Compound & Space group & System & Functional & Remark & Result \\
\hline
ZrSi2(021) (Cmcm)/Li3P(0001) (P6_3/mmc) & - & - & r²SCAN+rVV10 & - & minimum interfacial distance 2.26 angstrom; dipole-induced potential shift at the interface 2.46 eV \\
CdAl2Se4 & Cccm & - & HSE06 hybrid DFT & - & lowest zone-center optical phonon frequency (negative if imaginary) -63.07 cm-1 \\
Mg6TiO8 & Fm-3m & Al on Ti's site & HSE06 hybrid DFT & further charges may be stable & trap level Et − Ev (0/1−) 0.77 eV; trap depth Ec − Et (0/1−) 4.70 eV \\
YIn4As5 & I-4m2 & - & PET-OMat-S (machine-learned potential) & - & bulk modulus 48 GPa \\
cobalt fluorosilicate (CoSiF6) & R-3 & - & r²SCAN+U & - & √⟨u²⟩ per Cartesian component for Co at 298 K 0.082 angstrom; √⟨u²⟩ per Cartesian component for Si at 298 K 0.075 angstrom; √⟨u²⟩ per Cartesian component for F at 298 K 0.103 angstrom \\
TaV2Rh3Ni6 & C2/m & +4.5% biaxial strain in the (100) plane & r2SCAN meta-GGA & - & lattice parameter a 8.758 angstrom; cell length b 5.343 angstrom; unit cell dimension c 6.605 angstrom; theoretical density 10.14 g cm⁻³; mean nearest-neighbour distance 2.553 angstrom; d_min(Ta–first shell) 2.565 angstrom \\
C14 ScMn2 & P6_3/mmc & - & RPBE & - & volume per atom 15.3 Å^3/atom \\
C6H8AgBF4N4 & P-1 & - & r²SCAN+rVV10 & - & EFG Vzz (B) -0.193 ×10²¹ V/m²; electric field gradient asymmetry η at the boron nucleus 0.79; B NQCC (absolute value) 0.190 MHz; highest NQR transition frequency for B 0.104 MHz \\
Fr2InGaI6 & Fm-3m & - & r²SCAN+rVV10 & - & formation energy from the elements -1.04 eV per atom \\
Bi4Ge3O12(100) (I-43d) on a Si(100) (Fd-3m) substrate, lattice match 2 & - & - & r²SCAN+rVV10 with HSE06 band edges & - & valence band offset (Bi4Ge3O12 relative to Si) -2.41 eV; conduction band offset (Bi4Ge3O12 relative to Si) 1.06 eV \\
Pb3HgZn3S7 & R3m & - & PET-OMat-S (machine-learned potential) & - & formation energy from the elements -0.46 eV per atom \\
MnSn & P6_3/mmc & - & r2SCAN meta-GGA & - & total magnetic moment per atom 1.63 Bohr magnetons per atom \\
LaGe2NbO8 & I-4 & - & PET-MAD-S 1.6+D3(BJ) (machine-learned potential) & - & Hill shear modulus 47.18 GPa; Hill-averaged Young's modulus 130.5 GPa; elastic constant C11 316.5 GPa; elastic constant C12 173.0 GPa; elastic constant C13 128.7 GPa; elastic constant C33 220.9 GPa \\
FePd3 & Pmmn & - & r2SCAN meta-GGA & - & mean Bader atomic volume of iron 10.8 Å^3; mean Bader atomic volume of palladium 15.6 Å^3 \\
Sr2Sc2O5 & C2/m & Mg on Sc's site & the study of a defect (r²SCAN, against HSE06's band edges) & - & ΔHf of the defect at EF = E_VBM + Eg/2 in its most favorable growth limit -0.39 eV \\
NiAgPd2In2 & P3m1 & +2% biaxial strain in the (11-20) plane, other dimensions held & r2SCAN meta-GGA & doubtful & E_strained − E_unstrained 11.41 meV per atom \\